Calculated properties

With DFT-r2SCAN, we obtain for La2MnCuAs2O2 (P-4m2) (at 300 K) a median speed (heat carriers along the worst direction) of 1.9 km/s and a median lifetime (heat carriers along the worst direction) of 37 ps. With HSE06 + spin-orbit coupling, we obtain for the In₀.₁₈₇₅Al₀.₈₁₂₅As₀.₀₆₂₅P₀.₉₃₇₅–GaAs heterointerface grown on GaAs(001) an electron barrier from the first layer into the second of 0.143 eV, a hole barrier from the first layer into the second of -0.823 eV, a theoretical first layer's gap of 1.984 eV and a theoretical second layer's gap of 1.304 eV. With PBEsol+U, we obtain for Sr₂MnZrO₆ (Fm3̄m, cubic) (remark: has imaginary modes; without LO-TO splitting) a highest zone-center phonon frequency of 818 cm-1. With Stillinger-Weber (force field), we obtain for Hg₆STe₅ (C222, orthorhombic) (remark: without LO-TO splitting) a highest zone-center phonon frequency of 321 cm-1. With LAK, we obtain for huntite-type GdFe₃(BO₃)₄ an elastic constant C33 of 208 GPa, an elastic constant C44 of 47.9 GPa and an elastic constant C66 of 73.2 GPa. Calculations on Y₂PdAl (Fm3̄m, cubic) with DFT-r2SCAN yield a unscreened plasma energy of free electrons of 4.87 eV, a lowest plasmon of 12.10 eV, a plasmonic quality −ε1/ε2 at 633 nm of 0.06, a sunlight absorbed by an opaque piece of 48 %, a daylight through a 10 nm film of 44 % and a mean interband ε2 from 800 to 2500 nm of 15. With DFT-r2SCAN, we obtain for SrNi₄Zn₈ (I4/mmm, tetragonal) an interband ε2 (0.5 eV) of 60, an interband ε2 (0.75 eV) of 32, an interband ε2 (1 eV) of 24, an interband ε2 (1.25 eV) of 21, an interband ε2 (1.5 eV) of 15 and an interband ε2 (2 eV) of 17. Calculations on O vacancy in AlVO4 (I-4) with r2SCAN with HSE06 band edges (remark: further charges may be stable) yield a zero phonon line (hole capture at charge 0) of 2.81 eV, a relaxation energy (hole capture at charge 0) of 1.67 eV, a mean phonon energy (hole capture at charge 0) of 55 meV, a classical barrier to nonradiative capture (hole capture at charge 0) of 0.20 eV, an emission peak if radiative (hole capture at charge 0) of 1.15 eV and an emission width at 300 K (hole capture at charge 0) of 0.81 eV. Calculations on CaAuZn₂Sn (I4mm, tetragonal) (constrained to the CaAuZn₂Ge lattice) with DFT-r2SCAN yield a lowest optical phonon at the zone centre (negative if imaginary) of 36.93 cm⁻¹. With DFT-r2SCAN, we obtain for the neutral Hf vacancy in Hf₂ZrCu₆ (P6/mmm, hexagonal) (Hf-rich chemical potentials) a unrelaxed formation energy of 3.16 eV and a change of net moment of 0.0 μB. With DFT-r2SCAN, we obtain for Zr₄Rh₃Au (Imm2, orthorhombic) a states at Fermi level with spin-orbit coupling of 0.79 per eV per atom. Calculations on MgHf₄TiNi₆ (Imm2, orthorhombic) with DFT-PBEsol yield a volume of 14.9 Å³/atom.